Calculated properties

With r²SCAN+U, we obtain for TaNi2La3O9 in #164 a max. atomic moment of 1.64 μB, a magnetization of 0.00 T and an energy change from FM to the most stable non-FM ordering of -103 meV per magnetic atom.
Calculations on AuCe2N2Br in #11 with r2SCAN yield a theoretical density of 8.33 g/cc and a cohesive energy per atom of 5.26 eV per atom.
Calculations on Al2CuNi in #123 with LDA yield a density of electronic states g(E) within roughly 0.2 eV on either side of the Fermi level of 0.217 states/eV per atom, a mean Fermi speed of 9.495 10⁵ m/s, a G_Hill of 72.86 GPa, a VRH Young's modulus of 190.5 GPa, an elastic tensor component C11 of 215.8 GPa and an elastic tensor component C12 of 139.9 GPa.
With GW (G0W0@PBE), we obtain for antifluorite Li2S in Fm-3m (at 20 GPa) a calculated energy band gap of 4.60 eV.